Simulation summary

DFT (r2SCAN) gives Sc<sub>6</sub>SnGeS<sub>4</sub> (No. 12) a volume of the conventional unit cell of 466.9 Å³ and a number of atoms in the cell of 24.